DFT results

InB7P8 (Pmm2) was studied in GFN1-xTB (tight binding), where its volume of the conventional unit cell (Z = 1) equals 272.3 Å³ and its volume per atom equals 17.02 Å³.
In2PtSr8 (C2/m) was studied in r2SCAN, where its conventional cell volume equals 848.8 Å³ and its number of formula units Z equals 2.
Cd5TiSc4 (P4/mmm) was studied in PET-OMat-S (machine-learned potential), where its cell volume (10 atoms) equals 216.0 Å³.
K3Ta(O2)4 (I-42m) was studied in r2SCAN, where its volume of the conventional unit cell (Z = 2) equals 360.2 Å³ and its volume per atom equals 15.01 Å³.
ZnMgK2F6 (Fm-3m) was studied in PET-OMAD-S (machine-learned potential), where its cell volume equals 520.9 Å³ and its number of formula units Z equals 4.
Within r2SCAN, K3CsF4 (Pm-3m) is found to have a cell volume V of 171.9 Å³ and a number of formula units Z of 1.
Within PBE, distrontium copper trioxide (Immm) is found to have a cell volume of 178.5 Å³ and a number of atoms in the cell of 12.
Within PBE, In4As3Sb (Cm) is found to have a volume of the conventional unit cell of 505.6 Å³ and a number of formula units Z of 2.